DFT results

## cubic PdCu3(110) covered by cubic ScPt(110)
r2SCAN+rVV10 results
work of separation: 3.13 J m⁻²
d_min (film–substrate): 2.53 angstrom
contact potential difference: -0.666 eV

## YFe2B6 (space group No. 71)
r2SCAN results
first-neighbor distance r(B–B): 1.71 angstrom
first-neighbor distance r(Fe–B): 2.05 angstrom
first-neighbor distance r(Y–B): 2.72 angstrom

## wurtzite BP (space group P63mc), interstitial P
r2SCAN with HSE06 band edges results
ZPL energy for electron capture by the 0 charge state: 0.86 eV
Franck–Condon shift for electron capture at charge 0: 0.59 eV
average phonon energy ⟨ħω⟩ for electron trapping at a defect of charge 0: 36 meV
lower-bound Huang-Rhys factor for capture of an electron by the defect with charge 0: 16.3
classical electron capture barrier ΔE_b (initial charge 0): 0.03 eV

## Ca2RhAg (space group P4/mmm)
r2SCAN results
width of the energy range where the principal components of Re ε differ in sign: 0.00 eV
average interband ε₂ between 800 and 2500 nm: 45

## MgPd2In (space group No. 63)
r2SCAN results
volume: 16.6 Å^3/atom

## KCuScS3 (space group No. 11)
HSE06 results
calculated band gap E_g: 0.00 eV

## Ca2RhPd3As4 (space group P-4m2)
r2SCAN results
density ρ: 7.08 g/cc

## La5Sn3Se (space group No. 193)
r2SCAN results
electronic DOS at the Fermi energy: 0.47 per eV per atom

## CaThRh4 (space group No. 216)
r2SCAN results
electric field gradient (EFG) V_zz at calcium nuclei: 0.00 ×10²¹ V/m²
electric field gradient (EFG) V_zz at thorium nuclei: 0.00 ×10²¹ V/m²
electric field gradient (EFG) V_zz at rhodium nuclei: -6.87 ×10²¹ V/m²
asymmetry parameter η of the Rh EFG tensor: 0.00

## Hf2Pd9Ag (space group P4/mmm)
r2SCAN results
electronic DOS at the Fermi energy: 0.39 per eV per atom

## Rb3AuTe2 (space group No. 167)
r2SCAN + spin-orbit coupling results
valence-band spin-splitting energy: 0.00 meV
coefficient α of the SOC-induced valence-band spin splitting: 0.00 eV Å
energy separation of the spin-split conduction bands: 0.00 meV
linear spin-splitting coefficient of the conduction band: 0.00 eV Å

## monolayer ZrNCl on TaC(100)
r2SCAN+rVV10 with HSE06 band edges results
remark: this method failed a lab check: a barrier's change between two contacts, against spectra
electron barrier height: 0.032 eV
hole barrier height: 2.849 eV

## BaSnS2 (space group No. 14)
HSE06 results
N_v*K* (electrons, HSE06): 1.5
smallest principal electron effective mass (HSE06): 0.31 m_e
effective mass m* of electrons along the axis of largest mass from the HSE06 hybrid functional: 1.53 m_e
HSE06 minimum direct CB1–CB2 splitting near the CBM: 0.38 eV
assured Fermi surface complexity factor for electrons from HSE06: 1.5
assured HSE06 electron DOS effective mass: 0.82 m_e

## Ac3VN5 (space group No. 140)
r2SCAN results
net spin moment μ_S from a spin-orbit calculation: 0.95 μB per formula unit

## NaAgLiSb (space group No. 186)
r2SCAN+D3(BJ) results
volume: 21.3 Å^3/atom

## CsKBeBr4 (space group No. 11)
r2SCAN+rVV10 results
formation energy from the elements: -1.72 eV atom⁻¹

## Hf4GaAl (space group No. 124)
r2SCAN results
avg. Bader vol. (Hf): 19.2 Å³
avg. Bader vol. (Ga): 21.4 Å³
avg. Bader vol. (Al): 21.2 Å³

## LiBaCuAs2 (space group No. 119)
r2SCAN results
solar-weighted absorptance of an optically thick sample: 61 %
visible light transmittance of a 10 nm film: 35 %
width of the energy range where the principal components of Re ε differ in sign: 0.00 eV
average interband ε₂ between 800 and 2500 nm: 8.9

## LiNi2P3O10 (space group No. 11)
r2SCAN+U results
Weiss temperature θ_W: 0.39 K

## SrCaF2 (space group No. 166)
PBEsol results
volume: 22.5 Å^3/atom

## AgBiZrS4 (space group No. 74)
r2SCAN + spin-orbit coupling results
remark: The undoped crystal's own electrons and holes change the coefficient by 10 μV/K or more up to 10¹⁸ per cm³ at 900 K, and the second set's often at heavier doping and lower temperature too. Those values hang on the gap, and on giving electrons and holes the same relaxation time. r2SCAN usually makes a gap too narrow. HSE06 gives these bands a gap of 1.32 eV
intrinsic Seebeck coefficient at 600 K with DOS scattering: -274 uV/K
intrinsic Seebeck coefficient at 900 K with DOS scattering: -179 uV/K

## Hf2MnRu (space group No. 225)
r2SCAN + spin-orbit coupling results
orbital moment μ_L of Mn for spins parallel to the c axis: -0.014 Bohr magnetons
orbital moment μ_L of Ru for spins parallel to the c axis: 0.004 Bohr magnetons
orbital magnetic moment of manganese with spins along the a axis: -0.013 Bohr magnetons
orbital magnetic moment of ruthenium with spins along the a axis: 0.008 Bohr magnetons

## CaLaIr2Zn (space group No. 44)
r2SCAN results
plasma frequency ω_p: 3.35 eV
r.m.s. Fermi speed: 4.82 ×10⁵ m/s
interconnect figure of merit ρλ: 22.1 ×10⁻¹⁶ Ω m²
min. plasma freq.: 2.98 eV
maximum plasma energy ħω_p: 3.77 eV
best-axis ρλ: 16.9 ×10⁻¹⁶ Ω m²

## Mg3Hf2Ni2 (space group Cmmm)
r2SCAN results
magnitude of C_Q(Ni): 20.8 MHz
highest NQR transition frequency for Ni: 10.4 MHz